Calculations on Li2TlBr3 [P-4m2] with r2SCAN+rVV10 yield a distance to the next valence band of 0.32 eV.
With r2SCAN+rVV10, we obtain for the CuMnAs(001)/barium hexafluorotitanate (10-10) interface (remark: this method failed a lab check: work of separation) a work of separation of 0.36 J/m².
With HSE06 + SOC, we obtain for Zr2TiNi2Pd2As4 [Pm, no. 6] a undoped Seebeck coefficient with scattering by density of states (300 K) of 4 μV/K, a undoped Seebeck coefficient with scattering by density of states (600 K) of 5 μV/K and a undoped Seebeck coefficient with scattering by density of states (900 K) of 12 μV/K.
With r2SCAN+rVV10, we obtain for Tl2Cu2Hf3Se8 [C2/m, no. 12] an energy of formation of -1.11 eV per atom.